HSE06 hybrid DFT run on Al2InN3 (space group Cmc2_1) finished: volume of the conventional unit cell = 283.2 Å³, number of atoms in the cell = 24
DFT-LDA run on Mg3NBi (space group Pm-3m) finished: unit cell volume = 83.66 Å³, number of atoms in the cell = 5
r2SCAN meta-GGA run on shcherbinaite (divanadium pentoxide) finished: unit-cell volume = 175.7 Å³, number of formula units Z = 2, volume per atom = 12.55 Å³
revPBE+D3 run on Au2LaGe2 (space group I4/mmm) finished: unit-cell volume (10 atoms) = 202.3 Å³, volume per atom = 20.23 Å³
r2SCAN+U run on Fe3VSb2P6O24 (space group P1) finished: volume of the unit cell (Z = 1) = 473.8 Å³, volume per atom = 13.16 Å³
MEAM (force field) run on L12 NiFe3 finished: volume of the conventional unit cell = 46.97 Å³, number of formula units Z = 1, volume per atom = 11.74 Å³
GGA-PBEsol run on cadmium carbodiimide (space group R-3m) finished: volume of the unit cell (hexagonal axes) = 156.2 Å³, number of atoms in the cell = 12
MACE-MPA-0 (machine-learned potential) run on YZnSn (space group P63/mmc) finished: unit cell volume = 138.3 Å³, number of atoms in the cell = 6
r2SCAN+rVV10 run on Bi4Ta32Hf2NaCs (space group P4mm) finished: cell volume V = 809.6 Å³, number of atoms in the cell = 40, volume per atom = 20.24 Å³
r2SCAN meta-GGA run on half-Heusler RhTiSb (space group F-43m) finished: cell volume = 227.5 Å³, number of formula units Z = 4, volume per atom = 18.96 Å³
PET-OMat-S (machine-learned potential) run on Al2Ca3As4 (space group C2/c) finished: volume of the unit cell = 886.8 Å³, number of atoms in the cell = 36
GGA-PBE run on ordered W0.5Mo0.5Co3 (space group P4/mmm) (remark: doubtful) finished: cell volume = 92.24 Å³, number of atoms in the cell = 8
MACE-MPA-0 (machine-learned potential) run on AlNb (space group P4/mmm) finished: unit cell volume = 33.74 Å³, number of atoms in the cell = 2
PET-OMat-S (machine-learned potential) run on NbTiCN (space group R3m) finished: unit-cell volume (hexagonal axes, 12 atoms) = 127.3 Å³, volume per atom = 10.61 Å³
r2SCAN+D3(BJ) run on Al6P5As (space group P-4m2) finished: unit-cell volume (Z = 1) = 248.5 Å³
Stillinger-Weber (force field) run on Cd6Se5Te (space group P3m1) finished: volume of the unit cell = 343.9 Å³, number of formula units Z = 1
GGA-PBEsol run on Nb2Ru (space group P-3m1) finished: cell volume V (6 atoms) = 95.86 Å³
GGA-PBE run on NiSc4Si5 (space group Pmmn) finished: unit-cell volume (20 atoms) = 338.0 Å³
r2SCAN meta-GGA run on Al3InN3Sb (space group Pm) finished: volume of the conventional unit cell = 129.0 Å³, number of formula units Z = 1
vdW-DF run on CsLiZn2P2 (space group P-3m1) finished: volume of the unit cell = 136.6 Å³, number of formula units Z = 1
GGA-PBEsol run on ZnZr4Hf (space group P4/mmm) finished: unit-cell volume = 124.3 Å³, number of formula units Z = 1, volume per atom = 20.72 Å³
r2SCAN meta-GGA run on Be2B2O5 (space group C2/c) finished: volume of the unit cell (36 atoms) = 340.2 Å³
r2SCAN meta-GGA run on MnFe2 (space group I41/amd) finished: cell volume (24 atoms) = 307.7 Å³, volume per atom = 12.82 Å³
HISS run on TlYSe2 (space group R-3m) finished: cell volume V (hexagonal axes) = 348.6 Å³, number of atoms in the cell = 12